With PET-OMat-S (machine-learned potential), we obtain for ZrTa2IrCo8 (Cm) a volume of the unit cell (Z = 2) of 304.8 Å³.
Calculations on CaZrPt2As2 (P6_3/mmc, no. 194) with r²SCAN yield a conventional cell volume of 237.1 Å³, a number of atoms in the cell of 12 and a volume per atom of 19.76 Å³.